First-principles data

formula  symmetry  case  functional  remark  result
rhombohedral Cd2HgMgS4  #160  -  PET-OMat-S (machine-learned potential)  -  compression modulus 53 GPa
InAl3P2Sb2  Cm  -  PBEsol  -  m_h* (harmonic average over directions) 0.234 m_e; Hill shear modulus 30.85 GPa; Young's modulus (Voigt–Reuss–Hill average) 79.49 GPa; maximum phonon frequency at Γ (simulation cell) 387.7 cm-1; Poisson's ratio from the Hill-averaged bulk and shear moduli 0.288; empirically estimated Vickers hardness 4.659 GPa
WZ GaAs  -  gap: HSE06, wavelength: 1550, height: 310  MPB, on r2SCAN with the gap of HSE06  -  smallest centre-to-centre separation of a waveguide pair at λ = 1550 nm 1081 nm
triclinic C10H20MnO12  #2  -  r2SCAN+U+rVV10  -  effective density of states for holes at T = 300 K 2.1e+20 cm^-3; separation of the two highest valence bands in the VBM spin channel 0.26 eV; depth of the opposite-spin valence-band top below the VBM 0.02 eV
orthorhombic KLa2CuS4  #63  -  r2SCAN+rVV10 shifted to the HSE06 gap  -  calculated absorption edge offset above E_g 1.05 eV; lowest photon energy with direct absorption coefficient α_dir ≥ 10 μm⁻¹ 3.56 eV; direct-transition absorption coefficient α(589 nm) 0.069 per μm; ideal solar conversion efficiency of a 0.5 micron thick PV cell without phonon-assisted absorption 10.6 %
orthorhombic MgCdTeSe  #24  negative charge carriers (e⁻)  HSE06 with spin–orbit coupling  -  maximum PF/τ at 300 K 1.7 ×10¹⁰ W/(m K² s); maximum PF/τ at 600 K 4.6 ×10¹⁰ W/(m K² s); maximum PF/τ at 900 K 8.2 ×10¹⁰ W/(m K² s)
tetragonal Mn2Hg5  #127  -  r²SCAN  -  unscreened Drude plasma frequency ħω_p 4.28 eV; unscreened plasma energy (minimum over polarisation directions) 3.42 eV; first (lowest) plasmon energy 7.58 eV; −ε′/ε″ (633 nm) 0.46; solar absorptance α_s (opaque) 29 %; T_lum (film thickness 10 nm) 16 %
tetragonal LaYCu2O2Te2  #99  holes  r2SCAN with spin–orbit coupling  -  maximum PF/τ at 300 K 5.8 ×10¹⁰ W/(m K² s); maximum PF/τ at 600 K 20 ×10¹⁰ W/(m K² s); maximum PF/τ at 900 K 36 ×10¹⁰ W/(m K² s)
monoclinic Fe3Ni6Al  #11  -  r²SCAN  -  average Bader charge of Fe 0.37 e; average Bader charge of Ni -0.51 e; average Bader charge of Al 1.94 e
monoclinic BaSrCa2Se4  #10  at a temperature of 600 K  r2SCAN+rVV10  -  phonon frequency below which 50% of the heat is carried 50 cm-1; phonon frequency below which 90% of the heat is carried 110 cm-1
monoclinic Ca3Ge2As4  #14  Sn_As, atomic position 4e: 0.49, 0.2, 0.77  r2SCAN with HSE06 band edges  -  number of unpaired electrons in the 0 charge state 1; number of unpaired electrons in the -1 charge state 0.00
orthorhombic ZrV2CN2  #44  using the ZrNb2CN2 cell parameters  r2SCAN+rVV10  -  DOS within ~0.2 eV of E_F 0.707 states/eV per atom
cubic La2AuGe  #225  using the La2ZnGe cell parameters  r²SCAN  -  DOS within ~0.2 eV of E_F 1.191 states/eV per atom; average v_F 2.479 10⁵ m/s; direction-averaged ω_p 3.240 eV; mean ρ_0 × λ over crystal directions 13.07 10⁻¹⁶ Ω m²
rhombohedral Pt3Te8(02-21)  #148  -  RPBE  perhaps lowered by a distortion  surface energy per unit area 0.1 J/m²
trigonal NiMn2O8  #147  at a temperature of 300 K  r2SCAN+U+rVV10  -  v_median of heat carriers along the axis of smallest κ 1.5 km/s; median lifetime of the phonons responsible for heat conduction along the hardest heat-flow direction 10 ps
orthorhombic Ca2AuN  #63  -  HSE06 with spin-orbit coupling  -  momentum-space separation Δk of the Weyl nodes nearest the Fermi energy from HSE06 0.00 Å⁻¹; base-10 logarithm of the electron carrier concentration per cubic centimeter at 300 K, calculated with the HSE06 hybrid functional 20.0